First-principles data

Compound  Symmetry  experimental value  Functional  Result
GaAsO4  C2/m  -  hybrid DFT (HSE06)  computed band gap 3.20 eV
C8H7CdFO6  P-1  -  r2SCAN+rVV10  mean Bader effective charge QB of Cd 1.43 e; mean Bader effective charge QB of H 0.40 e; mean Bader effective charge QB of C 0.49 e; mean Bader effective charge QB of O -1.25 e; mean Bader effective charge QB of F -0.69 e
Nb3Be2  P4/mbm  -  DFT (r2SCAN)  mean Bader effective charge QB of Nb 0.29 e; mean Bader effective charge QB of Be -0.06 e
CaLuCuTe3  P21/m  -  r2SCAN+rVV10  computed Eg (direct) 0.69 eV; computed SOC-corrected band gap 0.56 eV
Y3AsO6  Cmc21  -  DFT (r2SCAN)  zz component of the As electric-field-gradient tensor in its principal axis system -24.3 ×10²¹ V/m²; asymmetry parameter of the electric field gradient at As 0.07; absolute value of the nuclear quadrupole coupling constant of arsenic 182 MHz; highest NQR transition frequency for As 91.3 MHz
RbScPuBr6  P-31c  -  r2SCAN+U  absolute value of the spin moment μS at the Sc site (SOC included) 0.31 μ_B; absolute value of the spin moment μS at the Pu site (SOC included) 5.11 μ_B; spin contribution to the total magnetic moment with SOC 5.86 μB per formula unit
boron phosphide  P63mc  BP (F-43m): bulk modulus 172 GPa  r2SCAN+rVV10  B0 172 GPa
Zr4Rh12P  Im-3m  -  DFT (r2SCAN)  zz component of the Zr electric-field-gradient tensor in its principal axis system 0.83 ×10²¹ V/m²; asymmetry parameter of the electric field gradient at Zr 0.00; absolute value of the nuclear quadrupole coupling constant of zirconium 3.53 MHz; highest NQR transition frequency for Zr 1.06 MHz; zz component of the P electric-field-gradient tensor in its principal axis system 0.00 ×10²¹ V/m²